Simulation summary

Task: estimate the DFT-LDA result for infinite-layer SrCuO2 (P4/mmm, tetragonal) (-1.2% biaxial strain in the (100) plane).
Answer: mean atomic volume 12.4 Å3/atom

Q: What does DD-RSH-CAM give for a F vacancy defect in PtF4 (platinum(IV) fluoride) (Fdd2, orthorhombic) (site 16b at 0.12 0.09 0.78)?
A: The (+/0) defect level above the top of the valence band is 0.71 eV, the (+/0) defect level below the bottom of the conduction band is 5.32 eV, the (0/-) defect level above the top of the valence band is 4.94 eV and the (0/-) defect level below the bottom of the conduction band is 1.09 eV.

Q: What does r2SCAN meta-GGA give for Y2NiIr4P3 (P-4m2, tetragonal)?
A: The ΔE_f is -1.01 eV atom⁻¹.

Task: estimate the r2SCAN meta-GGA result for Au8Al2Bi (C2/m).
Answer: first-neighbor distance r(Au–Al) 2.62 angstrom and first-neighbor distance r(Au–Bi) 3.01 angstrom

Task: estimate the r²SCAN + spin-orbit coupling result for RbNaTeBr6 (P312, trigonal).
Answer: spin splitting of the valence band 48 meV, valence-band spin-splitting constant 0.18 eV Å and spin splitting of the conduction band 240 meV

Task: estimate the r²SCAN+rVV10 result for BaAg8Te6 (R-3, rhombohedral).
Answer: ⟨q_Bader⟩(Ag) 0.13 e, ⟨q_Bader⟩(Ba) 1.38 e and ⟨q_Bader⟩(Te) -0.40 e

Task: estimate the r2SCAN meta-GGA result for Pd3PtAg4 (Immm).
Answer: mean imaginary dielectric constant ε₂ due to interband transitions at wavelengths of 800 to 2500 nm 22

Q: What does r2SCAN meta-GGA give for TlSCN (thallous thiocyanate) (Pbcm, orthorhombic)?
A: The electron Fröhlich parameter α_e is 3.42, the e⁻ polaron binding energy is 63 meV, the effective mass of the electron polaron is 0.98 m₀, the Frohlich coupling strength for holes is 4.33, the E_b (hole polaron) is 81 meV and the polaron-renormalised hole mass is 2.0 m₀.

Task: estimate the r2SCAN meta-GGA result for ordered CuTe0.5S0.5 (P-4m2, tetragonal).
Answer: visible light transmission (VLT) through a 10 nm film 83 %, spectral extent of optical hyperbolicity 0.00 eV and mean imaginary dielectric constant ε₂ due to interband transitions at wavelengths of 800 to 2500 nm 24

Task: estimate the r²SCAN+rVV10 result for C4H8CuN2O6 (P21/c, monoclinic).
Answer: electron effective mass m* 11.00 m₀

Task: estimate the r2SCAN meta-GGA result for HgCoS2 (R3m, rhombohedral).
Answer: ρ 6.19 g/cm³, energy relative to the most stable decomposition products 95 meV per atom and cohesive energy 3.07 eV atom⁻¹

Q: What does r2SCAN meta-GGA give for Chevrel phase CeMo6S8 (at 600 K) (remark: metallic, and in good metals electrons carry most of the heat; the lattice part leaves out scattering by electrons, so may be too high)?
A: The intragranular κ_lat along the a axis (grain size 100 nm) is 1.2 W m⁻¹ K⁻¹, the lattice contribution to the thermal conductivity along b within one grain of size 100 nm is 1.2 W m⁻¹ K⁻¹ and the grain-interior phonon thermal conductivity parallel to c at 100 nm grain size is 1.6 W m⁻¹ K⁻¹.